| Formula | Symmetry | Functional | Result | observed |
|---|---|---|---|---|
| scheelite-type BaWO4 | I41/a | Boltzmann equation in r2SCAN+U | share of the lattice thermal conductivity that is tunnelling between modes at 300 K by the Boltzmann equation in r2SCAN+U 8.00 %; ratio of the best direction's lattice thermal conductivity to the worst's at 300 K by the Boltzmann equation in r2SCAN+U 1.18; lattice thermal conductivity in its worst direction at 300 K by the Boltzmann equation in r2SCAN+U 2.26 W/(m K); mean width of the phonons, as a share of their frequency, at 300 K by the Boltzmann equation in r2SCAN+U 2.40 %; mean lattice thermal conductivity in r2SCAN+U at 300 K 2.50 W/(m K) | thermal conductivity 3 W/(m K) (single crystal, 298 K) |
| NiAu2GeO4 | No. 10 | Boltzmann equation in r2SCAN+U | share of the lattice thermal conductivity that is tunnelling between modes at 300 K by the Boltzmann equation in r2SCAN+U 0.97 %; mean width of the phonons, as a share of their frequency, in r2SCAN+U at 300 K 1.1 % | - |
| In2V2O7 | No. 12 | Boltzmann equation in r2SCAN+U+rVV10 | share of the lattice thermal conductivity that is tunnelling between modes at 300 K by the Boltzmann equation in r2SCAN+U 10.44 %; mean width of the phonons, as a share of their frequency, at 300 K by the Boltzmann equation in r2SCAN+U 3.44 % | - |
| Li4Fe2Cr3V3O16 | No. 8 | Boltzmann equation in r2SCAN+U | share of the lattice thermal conductivity that is tunnelling between modes at 300 K by the Boltzmann equation in r2SCAN+U 20.58 %; mean width of the phonons, as a share of their frequency, at 300 K by the Boltzmann equation in r2SCAN+U 2.77 % | - |
| SrW2O6 | No. 12 | Boltzmann equation in r2SCAN+U | share of the lattice thermal conductivity that is tunnelling between modes at 300 K by the Boltzmann equation in r2SCAN+U 4.63 %; mean width of the phonons, as a share of their frequency, in r2SCAN+U at 300 K 2.1 % | - |